{"compound": "Ti4N3", "space_group": "Cmmm", "method": "r2SCAN", "Ti a-axis RMS displacement at 298 K [Å]": 0.057, "rms displacement of Ti along the b axis at 298 K [Å]": 0.055, "Ti c-axis RMS displacement at 298 K [Å]": 0.056, "N a-axis RMS displacement at 298 K [Å]": 0.061, "rms displacement of N along the b axis at 298 K [Å]": 0.060, "N c-axis RMS displacement at 298 K [Å]": 0.058}